compound & symmetry & functional & atomic volume [Å³/atom] \\
\hline
NbMo2Si6 & C222, No. 21 & N12 & 13.7 \\